| Compound | Space group | Functional | Result |
|---|---|---|---|
| TeSbCl | P3m1 | rev-vdW-DF2 | shear modulus (Hill average) 14.53 GPa; Young's modulus (Hill average) 36.58 GPa; elastic constant C11 59.83 GPa; elastic constant C12 16.25 GPa; elastic constant C13 15.08 GPa |
| Hg2Mg3S2Te3 | Imm2 | PET-MAD-S 1.6 (machine-learned potential) | shear modulus (Hill average) 16.12 GPa; Young's modulus (Hill average) 43.14 GPa; Poisson's ratio (Hill average) 0.338; longitudinal speed of sound in a polycrystal 3.581 km/s; transverse speed of sound in a polycrystal 1.772 km/s; elastic Debye temperature 191.0 K |
| As2In4PSb | R3m, rhombohedral | MACE-MPA-0 (machine-learned potential) | shear modulus (Hill average) 19.28 GPa; Young's modulus (Hill average) 51.26 GPa; elastic constant C11 82.08 GPa; elastic constant C12 36.60 GPa; elastic constant C13 31.55 GPa; elastic constant C33 87.26 GPa |
| AgBaCrTe3 | P21/m, monoclinic | MACE-MPA-0 (machine-learned potential) | shear modulus (Hill average) 14.76 GPa; Young's modulus (Hill average) 38.31 GPa; Poisson's ratio (Hill average) 0.298; longitudinal speed of sound in a polycrystal 2.860 km/s; transverse speed of sound in a polycrystal 1.535 km/s; elastic Debye temperature 164.2 K |